{"compound": "PtAuAl4", "space_group": "P4/mmm", "method": "r2SCAN", "average volume of platinum atoms by Bader partitioning [Å^3]": 39.0, "average volume of gold atoms by Bader partitioning [Å^3]": 37.2, "average volume of aluminum atoms by Bader partitioning [Å^3]": 7.4}
{"compound": "HfTiO4", "space_group": "P-1", "method": "r2SCAN", "hole Fröhlich polaron binding energy [meV]": 228, "large-polaron binding energy for electrons [meV]": 391}